{"formula": "MoLa3S6", "sg": "P21/c, #14", "xc": "r²SCAN+rVV10", "volume of the conventional unit cell (Z = 4) [Å³]": 914.0, "volume per atom [Å³]": 22.85}
{"formula": "ZrGe4SiN8", "sg": "I-4, #82", "xc": "r²SCAN", "volume of the conventional unit cell (28 atoms) [Å³]": 329.7, "volume per atom [Å³]": 11.77}
{"formula": "rock salt tin selenide", "xc": "HISS", "volume of the conventional unit cell (8 atoms) [Å³]": 216.0}
{"formula": "InZnZr2", "sg": "I4/mmm, #139", "xc": "MACE-MPA-0 (machine-learned potential)", "volume of the conventional unit cell (Z = 2) [Å³]": 163.2}
{"formula": "Ti4Si3Ge", "sg": "Cmmm, #65", "xc": "PET-MAD-S 1.6 (machine-learned potential)", "volume of the conventional unit cell [Å³]": 237.4, "number of formula units Z": 2, "volume per atom [Å³]": 14.84}
{"formula": "MgCdSSe", "sg": "P3m1", "xc": "vdW-DF-cx", "volume of the conventional unit cell [Å³]": 104.8, "number of formula units Z": 1}
{"formula": "SrCaNb2O6", "sg": "P4/mmm", "xc": "GGA-PBEsol", "volume of the conventional unit cell [Å³]": 128.1, "number of atoms in the cell": 10, "volume per atom [Å³]": 12.81}
{"formula": "CuAu-ordered GaAlN2", "xc": "PBEsol+D3", "volume of the conventional unit cell [Å³]": 43.49, "number of atoms in the cell": 4}
{"formula": "NbAu3Te4", "sg": "P-3m1, #164", "xc": "r²SCAN+rVV10", "volume of the conventional unit cell [Å³]": 202.4, "number of formula units Z": 1, "volume per atom [Å³]": 25.30}
{"formula": "WTa2Si2", "sg": "P4/mbm, #127", "xc": "r²SCAN", "volume of the conventional unit cell [Å³]": 151.5, "number of atoms in the cell": 10}
{"formula": "magnesium polonide", "sg": "F-43m, #216", "xc": "rSCAN", "volume of the conventional unit cell (8 atoms) [Å³]": 294.9, "volume per atom [Å³]": 36.86}
{"formula": "Ga2InAl3P3As3", "sg": "Cm, #8", "xc": "GFN1-xTB (tight binding)", "volume of the conventional unit cell (Z = 2) [Å³]": 541.6}
{"formula": "GaGd4SbS9", "sg": "Aea2, #41", "xc": "r²SCAN+rVV10", "volume of the conventional unit cell [Å³]": 2657, "number of formula units Z": 8}
{"formula": "ZrNiSi", "sg": "P63mc", "xc": "GGA-PBEsol", "volume of the conventional unit cell [Å³]": 89.53, "number of formula units Z": 2, "volume per atom [Å³]": 14.92}
{"formula": "cesium bismuth bromide perovskite", "xc": "LDA", "volume of the conventional unit cell (Z = 1) [Å³]": 490.8, "volume per atom [Å³]": 35.06}
{"formula": "MgCoRh2N", "sg": "P4/mmm", "xc": "r²SCAN", "volume of the conventional unit cell [Å³]": 62.20, "number of atoms in the cell": 5}
{"formula": "LuSc3CS3", "sg": "Amm2", "xc": "GGA-PBEsol", "volume of the conventional unit cell (16 atoms) [Å³]": 264.1}
{"formula": "Ca2MgS3", "sg": "Immm", "xc": "rev-vdW-DF2", "volume of the conventional unit cell [Å³]": 253.0, "number of atoms in the cell": 12, "volume per atom [Å³]": 21.09}
{"formula": "copper(II) chromate", "sg": "P-1, #2", "xc": "r²SCAN+U+rVV10", "volume of the conventional unit cell (Z = 2) [Å³]": 140.6}
{"formula": "RbKMg2BiSb", "sg": "Aem2", "xc": "PET-MAD-S 1.6 (machine-learned potential)", "volume of the conventional unit cell [Å³]": 1619, "number of atoms in the cell": 48, "volume per atom [Å³]": 33.73}
{"formula": "InTcSc2", "sg": "Fm-3m, #225", "xc": "LDA", "volume of the conventional unit cell (Z = 4) [Å³]": 288.3}
{"formula": "NaKH2S2", "sg": "Pm, #6", "xc": "GGA-PBE", "volume of the conventional unit cell [Å³]": 130.0, "number of formula units Z": 1}
{"formula": "GaPbCsSe3", "sg": "Cmcm, #63", "xc": "r²SCAN+rVV10", "volume of the conventional unit cell [Å³]": 779.3, "number of atoms in the cell": 24}
{"formula": "CrSbF6", "sg": "R-3, #148", "xc": "r²SCAN", "remark": "doubtful: two programs disagree under PBEsol", "volume of the conventional unit cell (hexagonal axes) [Å³]": 345.9, "number of atoms in the cell": 24, "volume per atom [Å³]": 14.41}
{"formula": "AgCuAl3", "sg": "P3m1", "xc": "SevenNet-l3i5 (machine-learned potential)", "volume of the conventional unit cell (Z = 1) [Å³]": 83.58, "volume per atom [Å³]": 16.72}
{"formula": "Ga3In3As2Sb4", "sg": "Cm, #8", "xc": "MACE-MPA-0+D3(BJ) (machine-learned potential)", "volume of the conventional unit cell [Å³]": 708.8, "number of formula units Z": 2}
{"formula": "PtSnTe3S", "sg": "P3m1", "xc": "rev-vdW-DF2", "volume of the conventional unit cell [Å³]": 161.1, "number of formula units Z": 1, "volume per atom [Å³]": 26.86}
{"formula": "CdZn2Te2Se", "sg": "Cc", "xc": "HSE06+D3", "volume of the conventional unit cell (24 atoms) [Å³]": 657.1}
{"formula": "RbCuS2O8", "sg": "P321, #150", "xc": "r²SCAN", "volume of the conventional unit cell (Z = 1) [Å³]": 170.8, "volume per atom [Å³]": 14.23}
{"formula": "Sc2Bi2Sb2Te9", "sg": "Cm", "xc": "rev-vdW-DF2", "volume of the conventional unit cell [Å³]": 982.7, "number of atoms in the cell": 30}
{"formula": "CuAu-ordered Ga2AsSb", "sg": "P-4m2, #115", "xc": "GGA-PBEsol", "volume of the conventional unit cell (4 atoms) [Å³]": 103.0}
{"formula": "SnRu2Si", "sg": "P21, #4", "xc": "GGA-PBEsol", "volume of the conventional unit cell [Å³]": 120.1, "number of atoms in the cell": 8, "volume per atom [Å³]": 15.01}